Formula & Space group & Functional & Result \\
\hline
LaC6 & P6/mmm & r²SCAN & density 4.45 g/cm³; energy above competing phases -1 meV/atom; cohesive energy 7.23 eV/atom; states at Fermi level 0.23 per eV per atom \\
Rb4BeP2 & R-3m & r²SCAN & density 2.70 g/cm³; cohesive energy 2.42 eV/atom \\
BaSr2SiO5 & I4/mcm & r²SCAN & density 5.22 g/cm³; energy above competing phases 5 meV/atom; cohesive energy 5.94 eV/atom \\
Ba2FeH6 & Fm-3m & PBE & density 4.57 g/cm³; energy above competing phases -132 meV/atom; cohesive energy 2.95 eV/atom \\